[RPBE] SnGeSSe in R3m, No. 160: calculated minimum direct band gap = 0.654 eV
[r2SCAN with independent particles and G0W0's gap, where absorption reaches 1 per μm] InBa2O3Cl in P4/nmm, No. 129 (remark: by direct transitions alone, 0.69 eV above the indirect gap): threshold energy hν for an absorption coefficient of 1 per micron = 4.58 eV
[r²SCAN] AuCs6O2I in P-6m2, No. 187: cell volume per atom = 40 A^3/atom
[GGA-PBE] Hg2Na in P6/mmm, No. 191: ΔEf = -0.3 eV/atom; vs experiment: formation enthalpy = -76.4 kJ/mol (298 K)
[HSE] LuTl2Cl5 in P2_1/m, No. 11: calculated smallest direct gap = 4.72 eV
[r2SCAN+rVV10] TiZrSe4 in P2/m, No. 10: magnetization M = 0.0 μB/atom
[r²SCAN] Ca2MgTl3 in P-3m1: cell volume per atom = 27 A^3/atom
[GGA-PBE] nantokite (copper(I) chloride): calculated energy band gap = 0.5 eV; vs experiment: band gap = 3.4 eV (0 K)
[HSEsol] CuCs2Sb in Cmcm, No. 63: calculated energy band gap = 1.8 eV
[r²SCAN] potassium dichromate in C2/m, No. 12: magnetization M = 0.0 μB/atom
[GGA-PBEsol] Hf2GeSiO8 in I-4, No. 82: elastic constant C44 = 83.68 GPa, highest zone-center phonon frequency of the computed cell = 850.3 cm⁻¹, Hill-averaged Poisson ratio = 0.315, polycrystalline P-wave velocity = 6.850 km/s, polycrystalline transverse sound velocity = 3.560 km/s, θD from the mean sound velocity = 552.3 K
[GGA-PBEsol] calcite-type cadmium carbonate, +0.75% [0001] uniaxial strain: strain-induced change in total energy = 0.088 meV/atom, tension-positive uniaxial stress = 0.395 GPa